Calculated properties

At the r²SCAN+D3(BJ)-ATM level, a nanosheet of ZrSnS3Se [Pmn2_1] (5 monolayers) shows a cleavage energy E_cl of 0.25 J m⁻².

At the HSE06+D3 level, a nanosheet of ordered ZrS1.5Se0.5 [C2/m] (1 monolayer) shows a cleavage energy E_cl of 0.21 J m⁻².